{"formula": "La3O24Y13", "sg": "C2", "case": "300 K", "xc": "DFT-r2SCAN", "force from third-order IFCs as % of that from second-order IFCs at classical thermal displacements": 15, "100 × τ_4ph⁻¹/τ_total⁻¹ for heat-carrying modes": 2, "Wigner coherence term as a percentage of total κL": 8}
{"formula": "AsPt4S7", "sg": "P2/m", "xc": "DFT-HSE06", "computed lowest direct bandgap [eV]": 1.47}
{"formula": "Ba2K3PaS6", "sg": "C2/m", "xc": "r2SCAN+rVV10", "bulk elastic modulus [GPa]": 34}
{"formula": "C18H12BrN5O", "sg": "P-1", "xc": "r2SCAN+rVV10", "O-site Vzz [×10²¹ V/m²]": -17.6, "EFG asymmetry parameter η at the O site": 0.26, "magnitude of the O quadrupole coupling constant [MHz]": 10.9, "highest NQR transition frequency for O [MHz]": 3.23, "Br-site Vzz [×10²¹ V/m²]": 73.0, "EFG asymmetry parameter η at the Br site": 0.14}
{"formula": "beta-silicon nitride", "sg": "P63/m", "case": "P_{Si}–Si_{N} pair", "xc": "DFT-HSE06", "remark": "P_Si–Si_N(0) can rearrange into a lower defect; P_Si–Si_N(-1) can rearrange into a lower defect; P_Si–Si_N can rearrange into a lower defect", "acceptor ionization energy (0/−) [eV]": 2.54, "charge-state transition level (0/−) under the CBM [eV]": 3.23}
{"formula": "Hg2CdS3", "sg": "Cc", "xc": "strained cells' stresses (r2SCAN+rVV10)", "longitudinal elastic stiffness given to AMSET [GPa]": 81}
{"formula": "CuLiO2", "sg": "C2/m", "case": "(100) surface plane", "xc": "r2SCAN+U+rVV10", "E_surf [J/m2]": 0.31}
{"formula": "CoGaHf", "sg": "P-62m", "xc": "DFT-r2SCAN", "volume scaling exponent of the magnetic moment": 3.17, "hydrostatic bulk modulus [GPa]": 154}
{"formula": "HfCuGa", "sg": "P63/mmc", "xc": "DFT-r2SCAN", "net magnetization [μ_B/atom]": 0.00}
{"formula": "AgBa2Cd2CuS5", "sg": "Cm", "xc": "DFT-HSE06", "computed band gap [eV]": 2.05}
{"formula": "Ca3O6S", "sg": "R-3", "xc": "DFT-HSE06", "remark": "doubtful", "reciprocal of the direction-averaged inverse hole effective mass [m0]": 2.368}
{"formula": "Br6Cs2CuFe", "sg": "I4/mmm", "xc": "r2SCAN+U+rVV10 shifted to the HSE06 gap", "static refractive index n(0)": 2.64, "electronic part of the relative permittivity (εel)": 6.95, "long-wavelength birefringence": 0.580, "birefringence at 589 nm": 1.256, "direct-transition absorption onset at α = 1 × 10⁴ cm⁻¹ [eV]": 1.61}
{"formula": "Co4Ga3Mn", "sg": "R-3m", "xc": "DFT-r2SCAN", "avg. Bader charge (Mn) [e]": 0.58, "avg. Bader charge (Co) [e]": -0.33, "avg. Bader charge (Ga) [e]": 0.24}
{"formula": "Co2Si2Sr", "sg": "I4/mmm", "case": "in the SrCo2Ge2 lattice", "xc": "DFT-PBEsol", "min. optical phonon freq. at Γ (imag. as negative) [cm-1]": 142.8}
{"formula": "Sc4PdPt2Zn", "sg": "R-3m", "xc": "DFT-r2SCAN", "modulus of elasticity in shear [GPa]": 36.3, "Young's modulus of elasticity [GPa]": 99.4, "Poisson's ratio ν": 0.37, "theoretical density [g/cm^3]": 8.63, "hydrostatic bulk modulus [GPa]": 126, "universal anisotropy": 1.2}
{"formula": "C12H10Cl2N2", "sg": "P21/c", "xc": "r2SCAN+rVV10", "N-site Vzz [×10²¹ V/m²]": -9.64, "EFG asymmetry parameter η at the N site": 0.26, "magnitude of the N quadrupole coupling constant [MHz]": 4.77, "highest NQR transition frequency for N [MHz]": 3.88, "Cl-site Vzz [×10²¹ V/m²]": 34.4, "EFG asymmetry parameter η at the Cl site": 0.04}
{"formula": "AsAuO3", "sg": "C2/m", "case": "conduction electrons", "xc": "r2SCAN + SOC", "remark": "The undoped crystal's own electrons and holes change the coefficient by 10 μV/K or more up to 10²⁰ per cm³ at 300 K, up to 10²⁰ at 600 K and up to 10²⁰ at 900 K, and the second set's often at heavier doping and lower temperature too. Those values hang on the overlap, and on giving electrons and holes the same relaxation time. r2SCAN can close a real gap. HSE06 gives these bands a gap of 0.30 eV", "maximum power factor divided by relaxation time at 300 K [×10¹⁰ W/(m K² s)]": 5.8, "maximum power factor divided by relaxation time at 600 K [×10¹⁰ W/(m K² s)]": 11, "maximum power factor divided by relaxation time at 900 K [×10¹⁰ W/(m K² s)]": 16}
{"formula": "Al2GaHf3NiPt2", "sg": "Amm2", "xc": "DFT-r2SCAN", "NN Ni–Al separation [angstrom]": 2.45, "NN Ni–Ga separation [angstrom]": 2.48, "NN Pt–Al separation [angstrom]": 2.69, "NN Hf–Pt separation [angstrom]": 2.76}
{"formula": "alpha-quartz SiO2", "sg": "P3221", "case": "F on O's site, in the growth that favours it most", "xc": "r2SCAN with HSE06 band edges", "defect formation energy at mid-gap [eV]": 1.06}
{"formula": "orthorhombic tin selenide", "sg": "Pnma", "case": "conduction electrons", "xc": "HSE06 + SOC", "maximum PF/τ at 300 K with a Seebeck coefficient of at least 100 μV/K in magnitude [×10¹⁰ W/(m K² s)]": 4.4}
{"formula": "cubic lead scandium tantalate", "xc": "DFT-r2SCAN", "Ta 5d electron count per atom (filled states)": 2.3, "band center ε_5d − E_VBM of occupied Ta states [eV]": -3.71, "O 2p electron count per atom (filled states)": 4.9, "band center ε_2p − E_VBM of occupied O states [eV]": -2.10}
{"formula": "(C4H10O2N)Cl·H2O", "sg": "P1", "xc": "r2SCAN+rVV10", "modulus of elasticity in shear [GPa]": 7.9, "Young's modulus of elasticity [GPa]": 20.3, "Poisson's ratio ν": 0.28, "theoretical density [g/cm^3]": 1.44, "hydrostatic bulk modulus [GPa]": 14.7, "universal anisotropy": 0.96}
{"formula": "MnO6SbSr2", "sg": "I4/m", "xc": "DFT-HSE06", "E_f [eV atom⁻¹]": -2.28}
{"formula": "ScMg2Cu", "sg": "Cmcm", "xc": "DFT-r2SCAN", "unscreened intraband plasma energy [eV]": 3.87, "smallest eigenvalue of the unscreened plasma frequency tensor [eV]": 3.81, "lowest volume plasmon energy Ep [eV]": 11.81, "−ε′/ε″ (633 nm)": 0.80, "total solar absorptance of an opaque surface [%]": 32, "VLT (10 nm film) [%]": 33}